First-principles data

[PET-OMat-S (machine-learned potential)] Mo2AlC MAX phase [P63/mmc]: unit-cell volume (Z = 2) = 107.1 Å³, volume per atom = 13.39 Å³
[r2SCAN+D3(BJ)] Br2Cl4Rb2Ti [I4/mmm, #139]: unit-cell volume (Z = 2) = 512.0 Å³, volume per atom = 28.44 Å³
[vdW-DF-cx] YAB (yttrium aluminium borate): unit-cell volume (hexagonal axes, Z = 3) = 543.6 Å³
[PET-OMat-S (machine-learned potential)] SnGeSi14 [P-42m]: unit-cell volume = 342.2 Å³, number of formula units Z = 1
[DFT-r2SCAN] Au4CuIn20LiNaRh5 [Cm, #8]: unit-cell volume = 1357 Å³, number of atoms in the cell = 64, volume per atom = 21.20 Å³
[DFT-PBEsol] Ag5Au3Sb4 [Pmm2, #25]: unit-cell volume (12 atoms) = 236.1 Å³, volume per atom = 19.68 Å³
[DFT-r2SCAN] CoZr2 [C2/m, #12]: unit-cell volume (12 atoms) = 224.5 Å³
[DFT-r2SCAN] LiNiH3 [Pm-3m]: unit-cell volume (Z = 1) = 33.40 Å³, volume per atom = 6.680 Å³